DFT results

Formula & Case & Theory & Basal-plane ρλ [10⁻¹⁶ Ω m²] & ρλ along the c-axis [10⁻¹⁶ Ω m²] & Energy difference ΔE with respect to the unstrained lattice [meV per atom] & Uniaxial tensile stress (negative in compression) [GPa] \\
\hline
B2 ruthenium aluminide & [001] axis strained uniaxially by -2.4% & r2SCAN & 5.718 & 5.195 & 6.322 & -6.479 \\